First-principles data

Calculations on CuHg$_{2}$GaTe$_{4}$ (I-4, No. 82) with r2SCAN+rVV10 yield a formation energy per atom of -0.24 eV atom⁻¹.